crystal	symmetry	theory	energy width ΔE of the hyperbolic window [eV]	average interband dielectric loss factor ε″ over the 800–2500 nm band
Mo1 Rh6 Zn1	P4/mmm	r2SCAN meta-GGA	0.00	73
Bi2 Ca1 Pd7	I4/mmm	r2SCAN meta-GGA	0.00	40
Cu6 Ga6 La1	Immm	r2SCAN meta-GGA	0.00	37
Ca2 Cu1 Pt4 Si3	P-4m2	r2SCAN meta-GGA	0.00	34
Au2 In1 Sr1	R-3m	r2SCAN meta-GGA	0.00	17
RhZn13	C2/m	r2SCAN meta-GGA	0.00	40
NiPdSn4	P4/mmm	r2SCAN meta-GGA	0.00	20
Y2NiZn	Amm2	r2SCAN meta-GGA	0.00	44
Ge1 Rh1 Y2	P2₁/m	r2SCAN meta-GGA	0.00	34
Cu5 La2 Ni1	Cmcm	r2SCAN meta-GGA	0.00	46
Y3Ir2Si4	C2/m	r2SCAN meta-GGA	0.00	30
O1 Pd1 Sc3	Cmcm	r2SCAN meta-GGA	0.00	29